Computed values

| Formula | Symmetry | Method | Result |
|---|---|---|---|
| C₂₀H₂₈AuS₆ | P1̄ | r2SCAN+rVV10 | electrons per atom (filled shells, Au 5d) 9.1; band centre from the Fermi level (filled shells, Au 5d) -5.61 eV; electrons per atom (filled shells, C 2p) 3.2; electrons per atom (filled shells, H 1s) 0.7; band centre from the Fermi level (filled shells, H 1s) -5.73 eV; electrons per atom (filled shells, S 3p) 4.1 |
| CsPdHCl₆ | P1̄ | r2SCAN+rVV10 | electrons per atom (filled shells, Cl 3p) 5.4; band centre from the valence band top (filled shells, Cl 3p) -1.80 eV |
| Li3MnPtO6 | C2 | r2SCAN | electrons per atom (filled shells, Mn 3d) 4.8; band centre from the Fermi level (filled shells, Mn 3d) -3.45 eV; electrons per atom (filled shells, Pt 5d) 7.4; band centre from the Fermi level (filled shells, Pt 5d) -4.40 eV; electrons per atom (filled shells, O 2p) 5.0; band centre from the Fermi level (filled shells, O 2p) -3.16 eV |
| RhPTe | P2₁/c | r2SCAN | electrons per atom (filled shells, Te 5p) 4.0; band centre from the valence band top (filled shells, Te 5p) -4.09 eV |
| YB₄ | P4/mbm | r2SCAN | electrons per atom (filled shells, Y 4d) 1.9; band centre from the Fermi level (filled shells, Y 4d) -4.02 eV; electrons per atom (filled shells, B 2p) 2.5; band centre from the Fermi level (filled shells, B 2p) -5.34 eV |
| C₈H₆AgN₃O₂ | P2₁/c | r2SCAN+rVV10 | electrons per atom (filled shells, N 2p) 3.1; band centre from the valence band top (filled shells, N 2p) -5.59 eV; electrons per atom (filled shells, H 1s) 0.7; band centre from the valence band top (filled shells, H 1s) -6.20 eV |
| Dy₅CoSb₂ | Pnma | r2SCAN+rVV10 | electrons per atom (filled shells, Sb 5p) 3.8; band centre from the Fermi level (filled shells, Sb 5p) -3.16 eV |
| Y₁₂Co₅In | Immm | r2SCAN | electrons per atom (filled shells, In 5p) 2.7; band centre from the Fermi level (filled shells, In 5p) -1.45 eV |
| C₁₆H₁₂I₂N₄ | P2₁/c | r2SCAN+rVV10 | electrons per atom (filled shells, I 5p) 4.9; band centre from the valence band top (filled shells, I 5p) -1.66 eV |
| FeInZrSe3 | Cmcm | r2SCAN | electrons per atom (filled shells, Fe 3d) 6.6; band centre from the Fermi level (filled shells, Fe 3d) -3.01 eV; electrons per atom (filled shells, In 5s) 1.8; band centre from the Fermi level (filled shells, In 5s) -3.94 eV; electrons per atom (filled shells, In 5p) 1.0; electrons per atom (filled shells, Zr 4d) 2.9 |
| Ta₂V₃Sn | P6₃/mmc | r2SCAN | electrons per atom (filled shells, Ta 5d) 4.0; band centre from the Fermi level (filled shells, Ta 5d) -1.78 eV; electrons per atom (filled shells, V 3d) 4.0; band centre from the Fermi level (filled shells, V 3d) -1.44 eV; electrons per atom (filled shells, Sn 5s) 1.3; band centre from the Fermi level (filled shells, Sn 5s) -8.70 eV |
| Cs₂Rb₃NaCl₆ | C2/m | r2SCAN+rVV10 | electrons per atom (filled shells, Cs 5p) 6.0; band centre from the valence band top (filled shells, Cs 5p) -5.77 eV; electrons per atom (filled shells, Rb 4p) 6.0; band centre from the valence band top (filled shells, Rb 4p) -8.37 eV; electrons per atom (filled shells, Cl 3p) 5.8; band centre from the valence band top (filled shells, Cl 3p) -0.40 eV |
| TmB₂C₂ | P4/mbm | r2SCAN | electrons per atom (filled shells, Tm 5d) 1.8; electrons per atom (filled shells, B 2p) 2.3; electrons per atom (filled shells, C 2p) 3.4; band centre from the Fermi level (filled shells, C 2p) -5.77 eV |
| RaSr₂F₆ | I4/mmm | r2SCAN | electrons per atom (filled shells, F 2p) 5.8; band centre from the valence band top (filled shells, F 2p) -0.91 eV |
| La₂RhSn₄ | Amm2 | r2SCAN | electrons per atom (filled shells, Sn 5s) 1.4; band centre from the Fermi level (filled shells, Sn 5s) -7.31 eV; electrons per atom (filled shells, Sn 5p) 2.6; band centre from the Fermi level (filled shells, Sn 5p) -2.34 eV |
| Ba₂BiPtO₆ | Fm3̄m | r2SCAN | electrons per atom (filled shells, Ba 5p) 5.9; band centre from the Fermi level (filled shells, Ba 5p) -11.44 eV; electrons per atom (filled shells, Bi 6s) 1.4; band centre from the Fermi level (filled shells, Bi 6s) -8.22 eV; electrons per atom (filled shells, Bi 6p) 1.2; band centre from the Fermi level (filled shells, Bi 6p) -5.02 eV |
| C9H11Br2NO5 | P-1 | r2SCAN+rVV10 | electrons per atom (filled shells, C 2p) 2.6; band centre from the valence band top (filled shells, C 2p) -4.63 eV; electrons per atom (filled shells, H 1s) 0.7; band centre from the valence band top (filled shells, H 1s) -4.98 eV; electrons per atom (filled shells, O 2p) 4.4; band centre from the valence band top (filled shells, O 2p) -3.44 eV |
| C3H8NO6PZn | P21/c | r2SCAN+rVV10 | electrons per atom (filled shells, C 2p) 2.6; band centre from the valence band top (filled shells, C 2p) -4.31 eV; electrons per atom (filled shells, P 3p) 1.1; band centre from the valence band top (filled shells, P 3p) -5.27 eV; electrons per atom (filled shells, O 2p) 5.0; band centre from the valence band top (filled shells, O 2p) -2.89 eV |
| BaLa2Rh9 | R-3m | r2SCAN | electrons per atom (filled shells, Ba 5p) 5.9; band centre from the Fermi level (filled shells, Ba 5p) -12.72 eV; electrons per atom (filled shells, La 5d) 2.2; band centre from the Fermi level (filled shells, La 5d) -2.38 eV; electrons per atom (filled shells, La 4f) 0.2; band centre from the Fermi level (filled shells, La 4f) -1.60 eV |
| TmNi2P2 | I4/mmm | r2SCAN | electrons per atom (filled shells, Tm 5d) 2.4; electrons per atom (filled shells, Ni 3d) 8.9; band centre from the Fermi level (filled shells, Ni 3d) -2.63 eV; electrons per atom (filled shells, P 3p) 3.7; band centre from the Fermi level (filled shells, P 3p) -5.54 eV |
| GaAlO₃ | R32 | r2SCAN | electrons per atom (filled shells, Ga 4s) 0.5; band centre from the valence band top (filled shells, Ga 4s) -5.69 eV; electrons per atom (filled shells, Ga 4p) 0.7; band centre from the valence band top (filled shells, Ga 4p) -3.63 eV; electrons per atom (filled shells, Al 3p) 0.6; band centre from the valence band top (filled shells, Al 3p) -3.49 eV |
| Mg₃PdAl₃Sn₂ | P6̄2m | r2SCAN | electrons per atom (filled shells, Pd 4d) 9.4; band centre from the Fermi level (filled shells, Pd 4d) -4.31 eV; electrons per atom (filled shells, Al 3p) 2.5; band centre from the Fermi level (filled shells, Al 3p) -3.75 eV; electrons per atom (filled shells, Sn 5s) 1.5; band centre from the Fermi level (filled shells, Sn 5s) -7.77 eV |
| Ga₂SnI₈ | C2/m | r2SCAN+rVV10 | electrons per atom (filled shells, I 5p) 5.2; band centre from the valence band top (filled shells, I 5p) -1.86 eV |
| BeTe | P4₂/mnm | r2SCAN | electrons per atom (filled shells, Te 5s) 1.5; band centre from the valence band top (filled shells, Te 5s) -11.18 eV; electrons per atom (filled shells, Te 5p) 4.1; band centre from the valence band top (filled shells, Te 5p) -2.74 eV |